Computed values

Cs₂BrClF₂ [R3̄m] / DFT-HSE06 / computed direct band gap 4.73 eV